DFT results

InGaSeTe (space group Cm, no. 8), free-standing 2D crystal, 2L by PBE+D3(BJ) -> cleavage energy 0.28 J/m2
ThBi₃Te (space group P4/nmm, no. 129) by r²SCAN, from the optical spectrum -> plasma energy of the free electrons 4.44 eV
ReRu (space group Pmma) by r2SCAN meta-GGA -> net magnetic moment 0.00 μB/atom
YbTe₂ (space group P4/nmm, no. 129) by r²SCAN+rVV10 -> density 8.18 g/cm³, cohesive energy 3.66 eV/atom
K₂CuAuCl₆ (space group P2₁/c, no. 14) by HSEsol -> calculated band gap 1.55 eV
TaVN₂ (space group Pmm2, no. 25) by DFT (PBEsol) -> formation energy -1.30 eV/atom
Sc₂GaN₃ (space group Immm, no. 71) by r2SCAN meta-GGA (remark: without LO-TO splitting) -> highest zone-center phonon frequency 608 cm-1
Y₅Ge₃ (space group P6₃/mcm, no. 193) by PET-OMAD, quasi-harmonic to first order, on a structure that the potential relaxed and DFT didn't -> mean linear thermal expansion at 300 K by a learned potential 10.3 10⁻⁶/K, mean linear thermal expansion from 300 to 1000 K by a learned potential 10.6 10⁻⁶/K, thermal expansion along a at 300 K by a learned potential 10.0 10⁻⁶/K, thermal expansion along b at 300 K by a learned potential 10.0 10⁻⁶/K
InHI2 (space group Immm) by r2SCAN meta-GGA -> electronic permittivity 5.24, lowest optical vibration at Γ 37 cm⁻¹, highest vibration at Γ, with the longitudinal shift 1363 cm⁻¹, mean frequency of the polar vibrations 47 cm⁻¹
Mn₂SbTe (space group P6̄m2, no. 187) by r2SCAN meta-GGA -> volume 23.4 Å³/atom
KLiNb₂O₆ (space group R3, no. 146) by r²SCAN+rVV10 -> density 4.43 g/cm³, cohesive energy 6.09 eV/atom
rock-salt hafnium monocarbide by RPBE -> formation energy -1.01 eV/atom; vs observed: formation enthalpy = -208 kJ/mol (NaCl-type)
YLiGe (space group P6₃mc, no. 186) by PET-OMat-S (machine-learned potential) -> elastic constant C44 58.47 GPa, Poisson's ratio (Hill average) 0.168, longitudinal speed of sound in a polycrystal 5.348 km/s, transverse speed of sound in a polycrystal 3.380 km/s, elastic Debye temperature 407.2 K
K₂Dy₄Cu₄S₉ (space group C2/m, no. 12) by r²SCAN, of the electrons alone -> refractive index 2.549, birefringence 0.165
RbTlSrCr₂O₈ (space group R3m, no. 160) by r²SCAN+rVV10 -> net magnetic moment 0.00 μB/atom
UMnC₂ (space group Pnma, no. 62) by r2SCAN meta-GGA -> formation energy -0.17 eV/atom
NaAs₄O₆Br (space group P6/mmm, no. 191) by HSE06 hybrid DFT -> calculated band gap 4.26 eV
cubic scandium mononitride, 3 GPa by DFT-LDA -> density of states within about 0.2 eV of the Fermi level 0.035 states/eV per atom
CaF₂·4H₂O (space group C2, no. 5) by r²SCAN+D3 -> density 1.85 g/cm³
KCuZrTe₃ (space group Cmcm, no. 63) by r²SCAN+rVV10 -> density 5.53 g/cm³, energy above competing phases -42 meV/atom, cohesive energy 4.04 eV/atom, states at Fermi level 0.05 per eV per atom
palladium ditelluride (space group P3̄m1, no. 164), (0001) biaxial strain, ε_∥ = +2.4%, ε_⊥ = 0 by DFT (PBE) -> lowest optical phonon at the zone centre (negative if imaginary) 73.36 cm⁻¹
BaPb₂Cl₆ (space group P6̄2c, no. 190) by r²SCAN+rVV10 -> density 5.39 g/cm³, cohesive energy 3.79 eV/atom
Ti₃MoN₂(010) surface (space group Imm2, no. 44), slab thickness = 6.2 Å by DFT (PBEsol) -> work function 3.57 eV
Hg₃S₂I₂ (space group I2₁3, no. 199) by HSE06+D3 -> calculated band gap 2.57 eV; vs observed: Hg3S2I2 (phase not stated): band gap = 2.25 eV
KNiF5 (space group P21) by r2SCAN meta-GGA -> density 3.47 g/cm³, energy above competing phases -30 meV/atom, cohesive energy 3.61 eV/atom
LuGa3 (space group Pm-3m) by r2SCAN meta-GGA -> highest vibration at Γ, without the longitudinal shift 188 cm⁻¹, lowest optical vibration 97 cm⁻¹, frequency of Lu in step with its own copies 117 cm⁻¹
AlBN₂ (space group R3m, no. 160), under uniaxial strain of +1% in the [0001] direction by DFT-LDA -> calculated smallest direct gap 3.827 eV
w-BN (space group P63mc) by DFT (PBEsol) -> bulk modulus 387 GPa; vs observed: bulk modulus = 410 GPa (wurtzite)
LiBi₂SbO₆ (space group R3, no. 146) by DFT (PBEsol) -> formation energy -1.49 eV/atom
Sr₂CrRuO₆ (space group Fm3̄m, no. 225) by r2SCAN meta-GGA -> density 6.01 g/cm³, energy above competing phases -56 meV/atom, cohesive energy 5.47 eV/atom
TiMo₃ (space group Cmmm, no. 65) by PET-OMAD-S (machine-learned potential) -> shear modulus (Hill average) 67.59 GPa, Young's modulus (Hill average) 183.1 GPa, Poisson's ratio (Hill average) 0.354, longitudinal speed of sound in a polycrystal 5.745 km/s, transverse speed of sound in a polycrystal 2.728 km/s, elastic Debye temperature 367.7 K
MoGeSi (space group P4/mmm, no. 123), without spin polarization by r2SCAN meta-GGA -> density 7.67 g/cm³, cohesive energy 4.98 eV/atom, states at Fermi level 0.084 per eV per atom